Calculated properties

[HSE06 + SOC] Ag₂ZnSiO₄ in I4̄, hole transport: maximum S²σ/τ at 300 K = 27 ×10¹⁰ W/(m K² s), maximum S²σ/τ at 600 K = 37 ×10¹⁰ W/(m K² s), maximum S²σ/τ at 900 K = 39 ×10¹⁰ W/(m K² s)
[r2SCAN + SOC] KVO₂(SeO₄)·3H₂O in P2₁, n-type conduction: maximum S²σ/τ at 300 K = 16 ×10¹⁰ W/(m K² s), maximum S²σ/τ at 600 K = 23 ×10¹⁰ W/(m K² s), maximum S²σ/τ at 900 K = 24 ×10¹⁰ W/(m K² s)
[r2SCAN + SOC] CdIn₂SiAs₄ in I4̄2m, n-type conduction (remark: The undoped crystal's own electrons and holes change the coefficient by 10 μV/K or more up to 10¹⁸ per cm³ at 900 K, and the second set's often at heavier doping and lower temperature too. Those values hang on the gap, and on giving electrons and holes the same relaxation time. r2SCAN usually makes a gap too narrow. HSE06 gives these bands a gap of 0.94 eV): maximum S²σ/τ at 300 K = 0.84 ×10¹⁰ W/(m K² s), maximum S²σ/τ at 600 K = 2.3 ×10¹⁰ W/(m K² s), maximum S²σ/τ at 900 K = 5.0 ×10¹⁰ W/(m K² s)
[r2SCAN + SOC] CuGaCl₄ in P4̄2c, n-type conduction: maximum S²σ/τ at 300 K = 2.8 ×10¹⁰ W/(m K² s), maximum S²σ/τ at 600 K = 7.6 ×10¹⁰ W/(m K² s), maximum S²σ/τ at 900 K = 13 ×10¹⁰ W/(m K² s)
[r2SCAN + SOC] GeSbTe₃ in R3̄, n-type conduction (remark: The undoped crystal's own electrons and holes change the coefficient by 10 μV/K or more up to 10¹⁸ per cm³ at 600 K and up to 10¹⁹ at 900 K, and the second set's often at heavier doping and lower temperature too. Those values hang on the gap, and on giving electrons and holes the same relaxation time. r2SCAN usually makes a gap too narrow. HSE06 gives these bands a gap of 0.34 eV): maximum S²σ/τ at 300 K = 21 ×10¹⁰ W/(m K² s), maximum S²σ/τ at 600 K = 46 ×10¹⁰ W/(m K² s), maximum S²σ/τ at 900 K = 58 ×10¹⁰ W/(m K² s)
[r2SCAN + SOC] Zn₂GeSiAs₄ in I4̄, hole transport (remark: The undoped crystal's own electrons and holes change the coefficient by 10 μV/K or more up to 10¹⁸ per cm³ at 900 K, and the second set's often at heavier doping and lower temperature too. Those values hang on the gap, and on giving electrons and holes the same relaxation time. r2SCAN usually makes a gap too narrow. HSE06 gives these bands a gap of 1.34 eV): maximum S²σ/τ at 300 K = 9.1 ×10¹⁰ W/(m K² s), maximum S²σ/τ at 600 K = 33 ×10¹⁰ W/(m K² s), maximum S²σ/τ at 900 K = 64 ×10¹⁰ W/(m K² s)
[r2SCAN + SOC] CaC₄O₄ in I4₁/amd, n-type conduction: maximum S²σ/τ at 300 K = 13 ×10¹⁰ W/(m K² s), maximum S²σ/τ at 600 K = 24 ×10¹⁰ W/(m K² s), maximum S²σ/τ at 900 K = 26 ×10¹⁰ W/(m K² s)
[HSE06 + SOC] AgB₃O₅ in Pna2₁, n-type conduction: maximum S²σ/τ at 300 K = 3.9 ×10¹⁰ W/(m K² s), maximum S²σ/τ at 600 K = 9.8 ×10¹⁰ W/(m K² s), maximum S²σ/τ at 900 K = 16 ×10¹⁰ W/(m K² s)
[HSE06 + SOC] AuAsS in Pca2₁, n-type conduction: maximum S²σ/τ at 300 K = 6.4 ×10¹⁰ W/(m K² s), maximum S²σ/τ at 600 K = 20 ×10¹⁰ W/(m K² s), maximum S²σ/τ at 900 K = 37 ×10¹⁰ W/(m K² s)
[HSE06 + SOC] Sr₂CaAl₂As₄ in C2/m, n-type conduction: peak τ-scaled power factor σS²/τ at 300 K under the constraint abs(S) ≥ 100 μV K⁻¹ = 5.0 ×10¹⁰ W/(m K² s), peak τ-scaled power factor σS²/τ at 600 K under the constraint abs(S) ≥ 100 μV K⁻¹ = 18 ×10¹⁰ W/(m K² s)
[r2SCAN + SOC] Sb2S3 in R-3m, holes (remark: The undoped crystal's own electrons and holes change the coefficient by 10 μV/K or more up to 10¹⁸ per cm³ at 600 K and up to 10¹⁹ at 900 K, and the second set's often at heavier doping and lower temperature too. Those values hang on the gap, and on giving electrons and holes the same relaxation time. r2SCAN usually makes a gap too narrow. HSE06 gives these bands a gap of 0.70 eV): maximum S²σ/τ at 300 K = 25 ×10¹⁰ W/(m K² s), maximum S²σ/τ at 600 K = 69 ×10¹⁰ W/(m K² s), maximum S²σ/τ at 900 K = 100 ×10¹⁰ W/(m K² s)
[r2SCAN + SOC] Na₃MoO₃F₃ in R3, hole transport (remark: The holes are so heavy that they may hop rather than move in bands, which the calculation assumes): maximum S²σ/τ at 300 K = 8.9 ×10¹⁰ W/(m K² s), maximum S²σ/τ at 600 K = 6.9 ×10¹⁰ W/(m K² s), maximum S²σ/τ at 900 K = 5.4 ×10¹⁰ W/(m K² s)
[HSE06 + SOC] BeTe in F-43m, holes: maximum S²σ/τ at 300 K = 5.5 ×10¹⁰ W/(m K² s), maximum S²σ/τ at 600 K = 16 ×10¹⁰ W/(m K² s), maximum S²σ/τ at 900 K = 31 ×10¹⁰ W/(m K² s)
[HSE06 + SOC] Cs₄PbCl₆ in R3̄c, n-type conduction (remark: The electrons are so heavy that they may hop rather than move in bands, which the calculation assumes): maximum S²σ/τ at 300 K = 3.0 ×10¹⁰ W/(m K² s), maximum S²σ/τ at 600 K = 2.1 ×10¹⁰ W/(m K² s), maximum S²σ/τ at 900 K = 1.5 ×10¹⁰ W/(m K² s)
[HSE] Ho₂O₂Se in P3̄m1, n-type conduction: maximum S²σ/τ at 300 K = 8.7 ×10¹⁰ W/(m K² s), maximum S²σ/τ at 600 K = 24 ×10¹⁰ W/(m K² s), maximum S²σ/τ at 900 K = 43 ×10¹⁰ W/(m K² s)
[r2SCAN + SOC] Mg₂SnSiAs₄ in I4̄, n-type conduction: maximum S²σ/τ at 300 K = 10 ×10¹⁰ W/(m K² s), maximum S²σ/τ at 600 K = 36 ×10¹⁰ W/(m K² s), maximum S²σ/τ at 900 K = 63 ×10¹⁰ W/(m K² s)